Computed values

At the r2SCAN+rVV10 level, CuGe3S8F48 [C2/m] (remark: the magnetic order is undecided) shows a magnetic moment per formula unit of 1.00 μB.